First-principles data

H2NbBiO6 (space group R-3) by MACE-MPA-0 (machine-learned potential) -> cell volume (hexagonal axes) 301.6 Å³, number of atoms in the cell 30